First-principles data

Crystal; Symmetry; Functional; Remark; Result
MoCaSe4; I4_1/a; DFT (PBEsol); -; "volume of the unit cell 635.8 Å³; number of atoms in the cell 24"
AlSiAsO5; C2/c; r2SCAN meta-GGA; -; volume of the unit cell (64 atoms) 810.2 Å³
rock salt columbium carbide; -; DFT (PBE); -; volume of the unit cell (8 atoms) 90.09 Å³
rock salt caesium fluoride; Fm-3m; DFT (PBEsol); -; "volume of the unit cell 211.2 Å³; number of formula units Z 4"
Ca3GeO6; Pnma; r²SCAN+rVV10; -; "volume of the unit cell 539.6 Å³; number of formula units Z 4"
WSi3O8; Pmm2; MACE-MPA-0 (machine-learned potential); -; volume of the unit cell (Z = 2) 219.8 Å³
BaFe2P2Br2; C2/m; DFT (PBEsol); -; "volume of the unit cell 304.5 Å³; number of atoms in the cell 14"
In3Se; Imm2; r2SCAN meta-GGA; -; volume of the unit cell (Z = 2) 219.2 Å³
silicon(IV) oxide; I-42d; SCAN+rVV10; -; "volume of the unit cell 175.2 Å³; number of formula units Z 4; volume per atom 14.60 Å³"
Ag2NbTa; P4/mmm; DFT (PBEsol); -; "volume of the unit cell 67.41 Å³; number of formula units Z 1"
Au2InSn; Pm; r2SCAN meta-GGA; -; "volume of the unit cell (4 atoms) 87.00 Å³; volume per atom 21.75 Å³"
InScNa2I6; R3; PET-OMat-S (machine-learned potential); -; "volume of the unit cell (hexagonal axes) 1228 Å³; number of formula units Z 3"
cobalt metal; Fm-3m; EAM (force field); -; volume of the unit cell (4 atoms) 45.29 Å³
IrMo; P4/mmm; DFT (PBEsol); -; "volume of the unit cell 29.06 Å³; number of formula units Z 1; volume per atom 14.53 Å³"
V3Ta; Fm-3m; DFT (PBEsol); -; "volume of the unit cell (Z = 4) 227.2 Å³; volume per atom 14.20 Å³"
ordered CuAl0.75Ga0.25Ge; I4mm; PET-OMat-S (machine-learned potential); -; "volume of the unit cell 384.3 Å³; number of atoms in the cell 24; volume per atom 16.01 Å³"
RuTi2O; Cmcm; r2SCAN meta-GGA; -; "volume of the unit cell 197.9 Å³; number of formula units Z 4"
AlInN2; P3m1; r2SCAN meta-GGA; -; "volume of the unit cell 51.75 Å³; number of formula units Z 1"
FeB-type thorium monosilicide; -; RPBE; -; "volume of the unit cell (8 atoms) 197.4 Å³; volume per atom 24.67 Å³"
Heusler AlAu2Sc; -; PET-OMAD-S (machine-learned potential); -; volume of the unit cell (Z = 4) 275.1 Å³
CuZn3Te4; P-43m; DFT (PBE); -; volume of the unit cell (8 atoms) 227.4 Å³
MoWTaP3; Cm; r2SCAN meta-GGA; -; volume of the unit cell (12 atoms) 178.5 Å³
AuNb3Ta; Cmmm; BEEF-vdW; -; "volume of the unit cell 363.1 Å³; number of formula units Z 4; volume per atom 18.15 Å³"
Ga12RuTb4; Im-3m; r2SCAN meta-GGA; -; volume of the unit cell (Z = 2) 629.0 Å³
SnZr2SrBa2O9; Cmmm; DFT (PBEsol); -; volume of the unit cell (Z = 2) 429.3 Å³
TiZnAc2O6; Fm-3m; r2SCAN meta-GGA; -; volume of the unit cell (40 atoms) 508.4 Å³
Ni2RhZr3; P4/mmm; DFT (PBEsol); -; volume of the unit cell (Z = 1) 98.10 Å³
PrPd2Si2; I4/mmm; DFT (PBEsol); not the ground state; "volume of the unit cell 170.8 Å³; number of formula units Z 2; volume per atom 17.08 Å³"
Cd2SeTe; P-6m2; DFT (PBE); -; "volume of the unit cell 106.4 Å³; number of formula units Z 1"
TiTa3C4; R-3m; r2SCAN meta-GGA; -; "volume of the unit cell (hexagonal axes) 261.2 Å³; number of atoms in the cell 24"
δ-SnAu; -; vdW-DF2; -; "volume of the unit cell (4 atoms) 110.1 Å³; volume per atom 27.52 Å³"
Ti3Pb4GeO12; I4mm; r2SCAN meta-GGA; -; volume of the unit cell (Z = 2) 528.4 Å³